At the r²SCAN level, LaRuF6 (Fm-3m) shows an average La Bader charge of 2.40 e, an average Ru Bader charge of 1.88 e and an average F Bader charge of -0.71 e.
At the r2SCAN+U+rVV10 level, Rb3AgCu2Cl8 (C2/m) shows an average Rb Bader charge of 0.88 e, an average Ag Bader charge of 0.72 e, an average Cu Bader charge of 0.90 e and an average Cl Bader charge of -0.65 e.
At the r2SCAN+rVV10 level, ordered Rb0.5Li0.5IBr3 (P1) shows an average Rb Bader charge of 0.86 e, an average Li Bader charge of 0.91 e, an average I Bader charge of 0.51 e and an average Br Bader charge of -0.47 e.
According to r2SCAN+U, Rb3UCl7 (Cm) has an average Rb Bader charge of 0.88 e, an average U Bader charge of 2.47 e and an average Cl Bader charge of -0.73 e.
At the r²SCAN level, KSi2BO6 (P212121) shows an average K Bader charge of 0.89 e, an average Si Bader charge of 3.34 e, an average B Bader charge of 2.46 e and an average O Bader charge of -1.67 e.
According to r²SCAN, Zn5Al (P4/mmm) has an average Zn Bader charge of -0.09 e and an average Al Bader charge of 0.43 e.
At the r²SCAN level, Ti2AlSn (I-4m2) shows an average Ti Bader charge of 0.92 e, an average Al Bader charge of -0.47 e and an average Sn Bader charge of -1.37 e.
According to r²SCAN, Gd4PdGa12 (Im-3m) has an average Gd Bader charge of 1.39 e, an average Pd Bader charge of -0.83 e and an average Ga Bader charge of -0.39 e.
At the r²SCAN level, Y4AuCSb (Cmcm) shows an average Y Bader charge of 1.67 e, an average Au Bader charge of -2.40 e, an average C Bader charge of -2.28 e and an average Sb Bader charge of -2.00 e.
At the r²SCAN level, U3Si2 (P4/mbm) shows an average U Bader charge of 0.82 e and an average Si Bader charge of -1.22 e.
According to r²SCAN, MgCoNiSn (F-43m) has an average Mg Bader charge of 1.60 e, an average Co Bader charge of -0.57 e, an average Ni Bader charge of -0.81 e and an average Sn Bader charge of -0.22 e.
According to r2SCAN+rVV10, K2InTe2 (Cmc21) has an average K Bader charge of 0.79 e, an average In Bader charge of 0.48 e and an average Te Bader charge of -1.03 e.
According to r²SCAN, CaYZn4 (Immm) has an average Ca Bader charge of 1.37 e, an average Y Bader charge of 1.62 e and an average Zn Bader charge of -0.75 e.
According to r²SCAN, Nd4Cu(TeO3)5Cl3 (C2) has an average Nd Bader charge of 2.30 e, an average Cu Bader charge of 0.65 e, an average Te Bader charge of 2.35 e, an average Cl Bader charge of -0.70 e and an average O Bader charge of -1.30 e.
According to r2SCAN+rVV10, BaSiS3 (C2/c) has an average Ba Bader charge of 1.55 e, an average Si Bader charge of 2.70 e and an average S Bader charge of -1.42 e.
According to r2SCAN+rVV10, NbNi2S3 (P21/m) has an average Ni Bader charge of 0.30 e, an average Nb Bader charge of 1.68 e and an average S Bader charge of -0.76 e.